DFT results

According to r²SCAN+rVV10 with HSE06 band edges, I-42d CdSiAs2(101) on F-43m AlSb(100) has a valence-band offset (CdSiAs2 minus AlSb) of -0.207 eV and a conduction-band offset (CdSiAs2 minus AlSb) of -0.308 eV.
According to r²SCAN+rVV10 with HSE06 band edges, the hexagonal BeO (10-10)/tetragonal Ba3In2O6 (001) interface has a valence-band offset (BeO minus Ba3In2O6) of -0.795 eV and a conduction-band offset (BeO minus Ba3In2O6) of 6.68 eV.
According to r²SCAN+rVV10 with HSE06 band edges, the tetragonal Sr4P2O (001)/orthorhombic Si2CN4 (100) interface has a valence-band offset (Sr4P2O minus Si2CN4) of 2.31 eV and a conduction-band offset (Sr4P2O minus Si2CN4) of -1.55 eV.
According to r²SCAN+rVV10 with HSE06 band edges, the scheelite-type ZrGeO4 (001)/trigonal Ge2As2Te5 (0001) interface has a valence-band offset (ZrGeO4 minus Ge2As2Te5) of -3.95 eV and a conduction-band offset (ZrGeO4 minus Ge2As2Te5) of 1.42 eV.